DFT results

Compound  Symmetry  Functional  Result
Sn2OCN2  Pccn  r2SCAN with HSE06 band edges  p-type pinning level above the valence band edge 0.12 eV
3R-InAgO2  -  r2SCAN with HSE06 band edges  p-type pinning level above the valence band edge -0.32 eV; n-type doping limit (E_CBM − E_F) -0.77 eV